Compound; Space group; Method; Result
K2BaTiS5; P21; rev-vdW-DF2; "unit-cell volume (Z = 2) 446.2 Å³; volume per atom 24.79 Å³"
Ce2O2S; P-3m1; HSE; "volume of the unit cell 95.02 Å³; number of formula units Z 1"
In2Ga2P3Bi; R3m; SG4; cell volume V (hexagonal axes, 24 atoms) 608.3 Å³
InSnCrCl6; P3; rVV10; "cell volume 228.0 Å³; number of atoms in the cell 9"
Be2Si2BiAs3; C2; r²SCAN; "cell volume V 332.6 Å³; number of atoms in the cell 16; volume per atom 20.79 Å³"
V3P; P42/n; r²SCAN; unit cell volume (32 atoms) 407.4 Å³
Ru5Pt; P-62m; LDA; "unit-cell volume 79.67 Å³; number of formula units Z 1"
GeReO4; C2/m; r²SCAN; "volume of the conventional unit cell 242.9 Å³; number of formula units Z 4; volume per atom 10.12 Å³"